DFT results

Ni-Cu compound Ni5Cu7 [Cmmm, no. 65]; hybrid DFT (HSE06) (remark: doubtful); volume of the unit cell: 278.5 Å³; number of atoms in the cell: 24
strontium ruthenium tantalum oxide Sr2RuTaO6 [P21/c, no. 14]; DFT (r2SCAN); unit cell volume: 252.0 Å³; number of formula units Z: 2
half-Heusler NaMgP; DFT-PBEsol; unit cell volume: 252.4 Å³; number of atoms in the cell: 12
YZr3B8 [P6/mmm]; PET-OMAD-S (machine-learned potential); cell volume: 125.6 Å³; number of atoms in the cell: 12
B2 PdCu [Pm-3m]; DFT (r2SCAN); cell volume: 26.58 Å³; number of atoms in the cell: 2; volume per atom: 13.29 Å³
Ca3SbN [Pm-3m]; DFT-PBEsol; unit cell volume (Z = 1): 111.3 Å³
Ga3AlO6 [R-3]; PBE0; unit-cell volume (hexagonal axes, 60 atoms): 575.5 Å³; volume per atom: 9.592 Å³
barium palladium telluride Ba2PdTe [R-3m, no. 166]; hybrid DFT (HSE06); cell volume V (hexagonal axes, 12 atoms): 473.8 Å³; volume per atom: 39.48 Å³
Nd-Mn-Ir compound Nd2MnIr2 [C2/m, no. 12]; DFT-PBEsol; cell volume V: 398.6 Å³; number of atoms in the cell: 20
radium cobalt scandium oxide Ra3CoScO6 [Pc, no. 7]; DFT (r2SCAN); cell volume: 389.2 Å³; number of atoms in the cell: 22
VFe15P64 [C2]; DFT (r2SCAN); unit cell volume: 2278 Å³; number of formula units Z: 2
InGa3AsSb3 [R3m, no. 160]; PET-OMat-S (machine-learned potential); unit cell volume (hexagonal axes, 24 atoms): 722.0 Å³; volume per atom: 30.08 Å³
Mg-Hf-Ti-Ag compound Mg3HfTi2Ag6 [Cmmm, no. 65]; DFT (r2SCAN); volume of the unit cell (Z = 2): 431.5 Å³
K3La(AsO4)2 [P21, no. 4]; DFT (r2SCAN); unit cell volume (Z = 2): 445.5 Å³; volume per atom: 15.91 Å³
scandium cobalt silicide Sc2CoSi2 [C2/m, no. 12]; DFT (r2SCAN); volume of the unit cell (20 atoms): 319.5 Å³
BaPbSSe [R3m, no. 160]; PET-OMAD-S (machine-learned potential); conventional cell volume (hexagonal axes, 12 atoms): 364.4 Å³
WMnFeGa [F-43m]; DFT (r2SCAN); conventional cell volume: 212.3 Å³; number of formula units Z: 4
GaAlBP3 [Imm2]; MACE-MPA-0 (machine-learned potential); unit cell volume (12 atoms): 209.9 Å³
In4PAsSb2 [Ama2, no. 40]; DFT (LDA); unit cell volume (32 atoms): 951.0 Å³
Ru3IrGeSi3 [R3]; PET-OMat-S (machine-learned potential); unit-cell volume (hexagonal axes): 330.5 Å³; number of atoms in the cell: 24
zirconium niobium aluminum carbide ZrNb3Al2C2 [P3m1, no. 156]; PET-OMAD-S (machine-learned potential); volume of the conventional unit cell (8 atoms): 119.3 Å³
β-mercury peroxide; r²SCAN+rVV10; cell volume (Z = 4): 174.2 Å³
calcium copper zinc arsenide Ca2CuZn2As3 [P63/mmc, no. 194]; DFT (r2SCAN); cell volume V (16 atoms): 326.9 Å³
cadmium mercury tin selenide Cd3HgSn4Se4 [P3m1, no. 156]; MACE-MPA-0 (machine-learned potential); volume of the unit cell: 334.0 Å³; number of formula units Z: 1